First-principles data

1. Fe7As in I4/mmm: r2SCAN unit cell volume 389.1 Å³, number of atoms in the cell 32
2. Ti6N in Cmmm: MS-PBEl conventional cell volume (14 atoms) 214.5 Å³, volume per atom 15.32 Å³
3. Au2SnSb2 in R-3m: PBEsol unit-cell volume (hexagonal axes, Z = 3) 352.2 Å³
4. Sr2CdI6 in P-31m: r²SCAN+rVV10 volume of the conventional unit cell (Z = 1) 382.1 Å³
5. Zn2GaSbN4 in Pmn21: r2SCAN unit-cell volume 199.5 Å³, number of atoms in the cell 16
6. trinickel boride in Cmcm: r2SCAN cell volume V 146.3 Å³, number of atoms in the cell 16, volume per atom 9.141 Å³
7. Ca2La4Sn2CN in I4/mmm: LDA cell volume 498.8 Å³, number of formula units Z 2
8. sodium tetrachloromercurate in Cmmm: PBEsol cell volume 352.9 Å³, number of atoms in the cell 14